First-principles data

CsKHgGe [Ama2] | DD-r2SCANH with spin-orbit coupling | excess of the least direct gap over the band gap by DD-r2SCANH: 0.14 eV
PdV$_3$S$_6$ [P$\bar{1}$] | r2SCAN meta-GGA | elastic constant (C45): -8.4 GPa | elastic constant (C46): -8.6 GPa | elastic constant (C56): -5.1 GPa
WPtAg [P4/nmm], +2.4% biaxial strain in the (001) plane, other dimensions held | HSE06 hybrid DFT | density of states within about 0.2 eV of the Fermi level: 0.335 states/eV per atom | energy relative to the unstrained cell: 26.05 meV/atom | mean in-plane stress, positive in tension: 10.22 GPa
ScCoGa5 [P4/mmm] | HSE06 hybrid DFT | formation energy: -0.4 eV/atom